Calculated properties

Within r2SCAN meta-GGA, the 237Np Mössbauer spectrum of NpFeCoP2 (I-4m2) is found to have a δIS (Np, rel. to NpAl2) of 19 mm/s.
Within r2SCAN+rVV10, recoil-free γ-ray resonance absorption by neptunium-237 in Na4NpSe5 (I4/m) is found to have a δIS (Np, rel. to NpAl2) of -22 mm/s.
Recoil-free γ-ray resonance absorption by neptunium-237 in Na2Sr2NpO6 (C2/m) was studied in r2SCAN meta-GGA, where its δIS (Np, rel. to NpAl2) equals -61 mm/s.